DFT results

With HSE06, we obtain for interstitial Ba in BaSi4O9 in P321 (remark: further charges may be stable) a trap level E_t − E_v (2+/+) of 4.73 eV, a trap depth E_c − E_t (2+/+) of 1.72 eV, a trap level E_t − E_v (+/0) of 6.12 eV and a trap depth E_c − E_t (+/0) of 0.33 eV.

Calculations on TlNbF6 in R-3 with r2SCAN yield an E_above_hull of 27 meV atom⁻¹, a crystal binding energy relative to isolated atoms of 4.80 eV atom⁻¹, a mass density of 4.43 g/cc and an energy of formation including the spin-orbit interaction of -3.047 eV atom⁻¹.

Calculations on the (001) surface of barium indate (Ba2In2O5) in C2/m, No. 12 (17.8 Å film) with PBEsol yield a surface energy per unit area of 0.99 J/m^2.

With r2SCAN, we obtain for YSGG garnet (at 600 K) a lattice thermal conductivity (k_L) of 2.9 W m⁻¹ K⁻¹, a monoisotopic lattice thermal conductivity of 3.3 W m⁻¹ K⁻¹, a lattice thermal conductivity of a polycrystal with 100 nm grains of 2.5 W m⁻¹ K⁻¹, a thermal diffusivity of the lattice of 0.92 mm²/s, a constant-volume heat capacity of 3.16 MJ/(m³ K) and an anharmonic phonon line width in % of frequency (heat-capacity-weighted average) of 4.1.

Calculations on indium(101) bonded to aluminum nitride (11−20) with r²SCAN+rVV10 yield an equilibrium interfacial distance d_0 of 2.38 angstrom.

With r2SCAN, we obtain for Ir4FeTi5 in P4/mmm, No. 123 a R at λ = 450 nm of 52 %, a R at λ = 550 nm of 55 %, a R at λ = 633 nm of 53 % and a R at λ = 650 nm of 53 %.

With r²SCAN shifted to the HSE06 gap, we obtain for copper(I) sulfide (Cu2S) in P4_32_12, No. 96 a computed optical absorption onset relative to E_g of 0.19 eV, a direct optical absorption onset E_onset at 10 μm⁻¹ of 2.61 eV, an optical absorption coefficient for vertical transitions at a wavelength of 589 nm of 3.6 per μm and an ideal solar conversion efficiency of a 0.5 micron thick PV cell without phonon-assisted absorption of 21.4 %.

With r2SCAN, we obtain for RhCo2Zr3 in P4/mmm, No. 123 a mean imaginary dielectric constant ε₂ due to interband transitions at wavelengths of 800 to 2500 nm of 31.

Calculations on SnGaSe in R-3m, No. 166 with r²SCAN+rVV10 yield a bulk modulus B of 28 GPa.

Calculations on cubic VTc(110) deposited on monoclinic scandium tantalate (010), coincidence cell 3 with r²SCAN+rVV10 (remark: this method failed a lab check: work of separation) yield an ideal work of separation of 1.73 J/m^2.

With r2SCAN, we obtain for the 99Ru Mössbauer spectrum of SrY3Ru in Pmma a Ru IS vs. Ru metal of 0.17 mm/s, a signed quadrupole coupling constant (QCC) of Ru of -0.79 mm/s, an electric field gradient V_zz at Ru of -10.2 ×10²¹ V/m² and an electric field gradient asymmetry η at the ruthenium nucleus of 0.21.

Calculations on Y3Ta2N5O2 in I4/mmm with PBEsol yield a hole effective mass (harmonic mean over directions) of 0.161 m₀.